HSE06 + spin-orbit coupling run on BaWN3 (space group C2/m, monoclinic), valence-band holes finished: thermopower at 600 K for a doping level of 1e+18 cm⁻³ = 791 uV/K, thermopower at 600 K for a doping level of 1e+19 cm⁻³ = 593 uV/K, thermopower at 600 K for a doping level of 1e+20 cm⁻³ = 396 uV/K, thermopower at 600 K for a doping level of 1e+21 cm⁻³ = 203 uV/K
r2SCAN + spin-orbit coupling run on Ba2SnSe2S2 (space group P2_1/m, monoclinic), CB electrons finished: thermopower at 600 K for a doping level of 1e+18 cm⁻³ = -539 uV/K, thermopower at 600 K for a doping level of 1e+19 cm⁻³ = -345 uV/K, thermopower at 600 K for a doping level of 1e+20 cm⁻³ = -181 uV/K, thermopower at 600 K for a doping level of 1e+21 cm⁻³ = -78 uV/K
HSE06 + spin-orbit coupling run on red lead (Pb3O4), valence-band holes finished: thermopower at 600 K for a doping level of 1e+18 cm⁻³ = 724 uV/K, thermopower at 600 K for a doping level of 1e+19 cm⁻³ = 526 uV/K, thermopower at 600 K for a doping level of 1e+20 cm⁻³ = 329 uV/K, thermopower at 600 K for a doping level of 1e+21 cm⁻³ = 137 uV/K
r2SCAN + spin-orbit coupling run on Ag2SiSe3 (space group Cmc2_1, orthorhombic), CB electrons finished: thermopower at 600 K for a doping level of 1e+18 cm⁻³ = -356 uV/K, thermopower at 600 K for a doping level of 1e+19 cm⁻³ = -173 uV/K, thermopower at 600 K for a doping level of 1e+20 cm⁻³ = -56 uV/K
r2SCAN + spin-orbit coupling run on GaAlSe3 (space group Cc, monoclinic), CB electrons finished: thermopower at 600 K for a doping level of 1e+18 cm⁻³ = -539 uV/K, thermopower at 600 K for a doping level of 1e+19 cm⁻³ = -343 uV/K, thermopower at 600 K for a doping level of 1e+20 cm⁻³ = -165 uV/K, thermopower at 600 K for a doping level of 1e+21 cm⁻³ = -51 uV/K
r2SCAN + spin-orbit coupling run on barium oxide chloride (space group P6_3mc, hexagonal), valence-band holes (remark: The holes are so heavy that they may hop rather than move in bands, which the calculation assumes) finished: thermopower at 600 K for a doping level of 1e+18 cm⁻³ = 797 uV/K, thermopower at 600 K for a doping level of 1e+19 cm⁻³ = 599 uV/K, thermopower at 600 K for a doping level of 1e+20 cm⁻³ = 400 uV/K, thermopower at 600 K for a doping level of 1e+21 cm⁻³ = 199 uV/K
r2SCAN + spin-orbit coupling run on Ag3SnP7 (space group P2_1/m, monoclinic), valence-band holes (remark: The undoped crystal's own electrons and holes change the coefficient by 10 μV/K or more up to 10¹⁸ per cm³ at 600 K and up to 10¹⁹ at 900 K, and the second set's often at heavier doping and lower temperature too. Those values hang on the gap, and on giving electrons and holes the same relaxation time. r2SCAN usually makes a gap too narrow. HSE06 gives these bands a gap of 1.09 eV) finished: thermopower at 600 K for a doping level of 1e+18 cm⁻³ = 602 uV/K, thermopower at 600 K for a doping level of 1e+19 cm⁻³ = 424 uV/K, thermopower at 600 K for a doping level of 1e+20 cm⁻³ = 236 uV/K, thermopower at 600 K for a doping level of 1e+21 cm⁻³ = 86 uV/K
r2SCAN + spin-orbit coupling run on Y6SeO12 (space group R-3), electrons finished: thermopower at 600 K for a doping level of 1e+18 cm⁻³ = -599 uV/K, thermopower at 600 K for a doping level of 1e+19 cm⁻³ = -402 uV/K, thermopower at 600 K for a doping level of 1e+20 cm⁻³ = -213 uV/K, thermopower at 600 K for a doping level of 1e+21 cm⁻³ = -74 uV/K
HSE06 + spin-orbit coupling run on chalcopyrite zinc germanium diarsenide (space group I-42d, tetragonal), CB electrons finished: thermopower at 600 K for a doping level of 1e+18 cm⁻³ = -296 uV/K, thermopower at 600 K for a doping level of 1e+19 cm⁻³ = -192 uV/K, thermopower at 600 K for a doping level of 1e+20 cm⁻³ = -147 uV/K
r2SCAN + spin-orbit coupling run on Sn2SiS4 (space group P2_1/c, monoclinic), CB electrons finished: thermopower at 600 K for a doping level of 1e+18 cm⁻³ = -672 uV/K, thermopower at 600 K for a doping level of 1e+19 cm⁻³ = -474 uV/K, thermopower at 600 K for a doping level of 1e+20 cm⁻³ = -278 uV/K, thermopower at 600 K for a doping level of 1e+21 cm⁻³ = -95 uV/K
r2SCAN + spin-orbit coupling run on strontium tetrafluoroborate (space group P-3m1, trigonal), valence-band holes (remark: The holes are so heavy that they may hop rather than move in bands, which the calculation assumes) finished: thermopower at 600 K for a doping level of 1e+18 cm⁻³ = 883 uV/K, thermopower at 600 K for a doping level of 1e+19 cm⁻³ = 685 uV/K, thermopower at 600 K for a doping level of 1e+20 cm⁻³ = 486 uV/K, thermopower at 600 K for a doping level of 1e+21 cm⁻³ = 289 uV/K
r2SCAN + spin-orbit coupling run on A-type Pr2O3 (space group P-3m1), holes finished: thermopower at 600 K for a doping level of 1e+18 cm⁻³ = 862 uV/K, thermopower at 600 K for a doping level of 1e+19 cm⁻³ = 663 uV/K, thermopower at 600 K for a doping level of 1e+20 cm⁻³ = 466 uV/K, thermopower at 600 K for a doping level of 1e+21 cm⁻³ = 275 uV/K
HSE06 + spin-orbit coupling run on LaCoC2 (space group Cc, monoclinic), valence-band holes finished: thermopower at 600 K for a doping level of 1e+18 cm⁻³ = -40 uV/K, thermopower at 600 K for a doping level of 1e+19 cm⁻³ = 101 uV/K, thermopower at 600 K for a doping level of 1e+20 cm⁻³ = 280 uV/K, thermopower at 600 K for a doping level of 1e+21 cm⁻³ = 105 uV/K
r2SCAN + spin-orbit coupling run on kalsilite (KAlSiO4) (space group P6_3, hexagonal), valence-band holes finished: thermopower at 600 K for a doping level of 1e+18 cm⁻³ = 804 uV/K, thermopower at 600 K for a doping level of 1e+19 cm⁻³ = 606 uV/K, thermopower at 600 K for a doping level of 1e+20 cm⁻³ = 408 uV/K, thermopower at 600 K for a doping level of 1e+21 cm⁻³ = 215 uV/K
HSE06 + spin-orbit coupling run on BaGe2S5 (space group Fd-3m), electrons finished: thermopower at 600 K for a doping level of 1e+18 cm⁻³ = -674 uV/K, thermopower at 600 K for a doping level of 1e+19 cm⁻³ = -476 uV/K, thermopower at 600 K for a doping level of 1e+20 cm⁻³ = -279 uV/K, thermopower at 600 K for a doping level of 1e+21 cm⁻³ = -96 uV/K
HSE06 + spin-orbit coupling run on glaserite-type K3YV2O8, valence-band holes finished: thermopower at 600 K for a doping level of 1e+18 cm⁻³ = 820 uV/K, thermopower at 600 K for a doping level of 1e+19 cm⁻³ = 621 uV/K, thermopower at 600 K for a doping level of 1e+20 cm⁻³ = 423 uV/K, thermopower at 600 K for a doping level of 1e+21 cm⁻³ = 225 uV/K
HSE06 + spin-orbit coupling run on Cu3ScS3 (space group R-3, rhombohedral), CB electrons finished: thermopower at 600 K for a doping level of 1e+18 cm⁻³ = -705 uV/K, thermopower at 600 K for a doping level of 1e+19 cm⁻³ = -507 uV/K, thermopower at 600 K for a doping level of 1e+20 cm⁻³ = -311 uV/K, thermopower at 600 K for a doping level of 1e+21 cm⁻³ = -132 uV/K
r2SCAN + spin-orbit coupling run on zircon dysprosium orthovanadate, CB electrons finished: thermopower at 600 K for a doping level of 1e+18 cm⁻³ = -607 uV/K, thermopower at 600 K for a doping level of 1e+19 cm⁻³ = -409 uV/K, thermopower at 600 K for a doping level of 1e+20 cm⁻³ = -218 uV/K, thermopower at 600 K for a doping level of 1e+21 cm⁻³ = -73 uV/K
HSE06 + spin-orbit coupling run on tetragonal argentic oxide, valence-band holes finished: thermopower at 600 K for a doping level of 1e+18 cm⁻³ = 730 uV/K, thermopower at 600 K for a doping level of 1e+19 cm⁻³ = 544 uV/K, thermopower at 600 K for a doping level of 1e+20 cm⁻³ = 347 uV/K, thermopower at 600 K for a doping level of 1e+21 cm⁻³ = 163 uV/K
HSE06 + spin-orbit coupling run on BaAgRhF6 (space group P312, trigonal), valence-band holes (remark: The holes are so heavy that they may hop rather than move in bands, which the calculation assumes) finished: thermopower at 600 K for a doping level of 1e+18 cm⁻³ = 874 uV/K, thermopower at 600 K for a doping level of 1e+19 cm⁻³ = 676 uV/K, thermopower at 600 K for a doping level of 1e+20 cm⁻³ = 477 uV/K, thermopower at 600 K for a doping level of 1e+21 cm⁻³ = 276 uV/K
r2SCAN + spin-orbit coupling run on Ba2BiScO5 (space group Cmc2_1, orthorhombic), valence-band holes (remark: The holes are so heavy that they may hop rather than move in bands, which the calculation assumes) finished: thermopower at 600 K for a doping level of 1e+18 cm⁻³ = 829 uV/K, thermopower at 600 K for a doping level of 1e+19 cm⁻³ = 630 uV/K, thermopower at 600 K for a doping level of 1e+20 cm⁻³ = 432 uV/K, thermopower at 600 K for a doping level of 1e+21 cm⁻³ = 232 uV/K
HSE06 + spin-orbit coupling run on VFeRuAl (space group F-43m), electrons finished: thermopower at 600 K for a doping level of 1e+18 cm⁻³ = -553 uV/K, thermopower at 600 K for a doping level of 1e+19 cm⁻³ = -360 uV/K, thermopower at 600 K for a doping level of 1e+20 cm⁻³ = -177 uV/K, thermopower at 600 K for a doping level of 1e+21 cm⁻³ = -57 uV/K
HSE06 + spin-orbit coupling run on ZnSn2F6 (space group P2_1/c, monoclinic), CB electrons finished: thermopower at 600 K for a doping level of 1e+18 cm⁻³ = -684 uV/K, thermopower at 600 K for a doping level of 1e+19 cm⁻³ = -486 uV/K, thermopower at 600 K for a doping level of 1e+20 cm⁻³ = -291 uV/K, thermopower at 600 K for a doping level of 1e+21 cm⁻³ = -116 uV/K
HSE06 + spin-orbit coupling run on HgF2 (space group Fm-3m), holes finished: thermopower at 600 K for a doping level of 1e+18 cm⁻³ = 769 uV/K, thermopower at 600 K for a doping level of 1e+19 cm⁻³ = 572 uV/K, thermopower at 600 K for a doping level of 1e+20 cm⁻³ = 378 uV/K, thermopower at 600 K for a doping level of 1e+21 cm⁻³ = 209 uV/K
HSE06 + spin-orbit coupling run on α-beryllium diiodide, valence-band holes finished: thermopower at 600 K for a doping level of 1e+18 cm⁻³ = 620 uV/K, thermopower at 600 K for a doping level of 1e+19 cm⁻³ = 424 uV/K, thermopower at 600 K for a doping level of 1e+20 cm⁻³ = 244 uV/K, thermopower at 600 K for a doping level of 1e+21 cm⁻³ = 113 uV/K
r2SCAN + spin-orbit coupling run on ZnO2 (space group Pa-3), electrons finished: thermopower at 600 K for a doping level of 1e+18 cm⁻³ = -821 uV/K, thermopower at 600 K for a doping level of 1e+19 cm⁻³ = -623 uV/K, thermopower at 600 K for a doping level of 1e+20 cm⁻³ = -424 uV/K, thermopower at 600 K for a doping level of 1e+21 cm⁻³ = -224 uV/K
r2SCAN + spin-orbit coupling run on KCdSb (space group P4/nmm, tetragonal), valence-band holes (remark: The undoped crystal's own electrons and holes change the coefficient by 10 μV/K or more up to 10²⁰ per cm³ at 300 K, up to 10²⁰ at 600 K and up to 10²⁰ at 900 K, and the second set's often at heavier doping and lower temperature too. Those values, of which some even have their sign reversed, hang on the gap, and on giving electrons and holes the same relaxation time. r2SCAN usually makes a gap too narrow. HSE06 gives these bands a gap of 0.14 eV) finished: thermopower at 600 K for a doping level of 1e+18 cm⁻³ = -37 uV/K, thermopower at 600 K for a doping level of 1e+19 cm⁻³ = -30 uV/K, thermopower at 600 K for a doping level of 1e+20 cm⁻³ = 45 uV/K, thermopower at 600 K for a doping level of 1e+21 cm⁻³ = 67 uV/K
HSE06 + spin-orbit coupling run on scandium(III) carbonate (space group I2_13, cubic), CB electrons (remark: The electrons are so heavy that they may hop rather than move in bands, which the calculation assumes) finished: thermopower at 600 K for a doping level of 1e+18 cm⁻³ = -841 uV/K, thermopower at 600 K for a doping level of 1e+19 cm⁻³ = -642 uV/K, thermopower at 600 K for a doping level of 1e+20 cm⁻³ = -444 uV/K, thermopower at 600 K for a doping level of 1e+21 cm⁻³ = -245 uV/K
r2SCAN + spin-orbit coupling run on NTP (space group R-3c, rhombohedral), valence-band holes finished: thermopower at 600 K for a doping level of 1e+18 cm⁻³ = 676 uV/K, thermopower at 600 K for a doping level of 1e+19 cm⁻³ = 478 uV/K, thermopower at 600 K for a doping level of 1e+20 cm⁻³ = 281 uV/K, thermopower at 600 K for a doping level of 1e+21 cm⁻³ = 99 uV/K
HSE06 + spin-orbit coupling run on Ti2TeSe6 (space group C2/m, monoclinic), valence-band holes finished: thermopower at 600 K for a doping level of 1e+18 cm⁻³ = 139 uV/K, thermopower at 600 K for a doping level of 1e+19 cm⁻³ = 300 uV/K, thermopower at 600 K for a doping level of 1e+20 cm⁻³ = 154 uV/K, thermopower at 600 K for a doping level of 1e+21 cm⁻³ = 58 uV/K
HSE06 + spin-orbit coupling run on NaAl(CO3)(OH)2 (space group Imma), electrons finished: thermopower at 600 K for a doping level of 1e+18 cm⁻³ = -514 uV/K, thermopower at 600 K for a doping level of 1e+19 cm⁻³ = -318 uV/K, thermopower at 600 K for a doping level of 1e+20 cm⁻³ = -144 uV/K, thermopower at 600 K for a doping level of 1e+21 cm⁻³ = -54 uV/K
HSE06 + spin-orbit coupling run on stannite Cu2HgSiTe4 (space group I-42m), holes finished: thermopower at 600 K for a doping level of 1e+18 cm⁻³ = 522 uV/K, thermopower at 600 K for a doping level of 1e+19 cm⁻³ = 331 uV/K, thermopower at 600 K for a doping level of 1e+20 cm⁻³ = 155 uV/K, thermopower at 600 K for a doping level of 1e+21 cm⁻³ = 63 uV/K